DFT results

C16H24Mn2N2O10 (P-1, #2) was studied in r2SCAN+rVV10, where its mdh* equals 6.7 m₀, its hole effective density of states (Nv) at room temperature equals 4.4e+20 cm⁻³ and its separation of the two highest valence bands in the VBM spin channel equals 1.35 eV.